Simulation summary

crystal, space group, system, method, result
Ce2CmN3, "Immm, orthorhombic", -, r2SCAN, "sizes of spin moments (with spin-orbit coupling, Ce) 0.53 μB; sizes of spin moments (with spin-orbit coupling, Cm) 6.31 μB"
ordered Cd0.2Zn0.8Te, "P3m1, trigonal", Sb substituting for Te (Sb_{Te}), "r2SCAN+rVV10, against HSE06's band edges", "defect's acceptor level, above the valence-band top 0.74 eV; defect's deepest level, from the nearer band edge 0.74 eV"
ordered Zn0.75Cd0.25S, "Pm-3m, cubic", -, r2SCAN, density 5.213 g/cm³; mean distance to the nearest neighbour 2.591 Å; lattice constant a 5.182 Å; mean distance from Cd to its 6 nearest neighbours 2.591 Å; mean distance from Zn to its 6 nearest neighbours 2.591 Å
C32H30Mn2N2O10, "P-1, triclinic", -, r2SCAN+rVV10, exfoliation energy 22.6 meV/Å²; exfoliation energy 33 meV/atom; layer ionisation energy 4.23 eV; layer electron affinity 3.36 eV
Hf3Co2Au, P4/mmm, -, r2SCAN, mean Bader basin volume (Hf) 14.4 Å³; mean Bader basin volume (Co) 17.9 Å³; mean Bader basin volume (Au) 23.7 Å³
CuCo2Sn2, "Pmma, orthorhombic", -, PBEsol+DMFT, largest lasting moment of a d shell in the paramagnet 0.270 μB; largest instantaneous moment of a d shell 1.377 μB
Ca4RhPd, "C2/c, monoclinic", -, r2SCAN, shear modulus 15.5 GPa; Young's modulus 40.6 GPa; Poisson ratio 0.31; density 3.72 g/cm³; hydrostatic bulk modulus 35.8 GPa; universal anisotropy index 1.6
MgHfIrGa, F-43m, -, r2SCAN, nearest neighbours (Hf–Ir) 2.79 Å; nearest neighbours (Mg–Ga) 2.79 Å; nearest neighbours (Mg–Ir) 2.79 Å
MgHg4S4Se, "R3m, rhombohedral", -1.6% biaxial strain in the (0001) plane, r2SCAN+D3(BJ), volume 25.2 Å³ per atom
CuI, "C2/m, monoclinic", (40-1) slab, r2SCAN+rVV10, surface energy 0.15 J/m²
Fe2CoAl, "P4mm, tetragonal", -, r2SCAN, wavelength (dip in reflectance) 660 nm; reflectance (dip in reflectance) 55 %
Rb3Pb2SnCl9, "P-3m1, trigonal", -, r2SCAN+rVV10 shifted to the HSE06 gap, computed onset above band gap 0.03 eV; onset of direct absorption at 10 per μm 2.97 eV; direct absorption at 589 nm 0.00 per μm; efficiency of an ideal solar cell 0.5 μm thick by direct absorption 19.0 %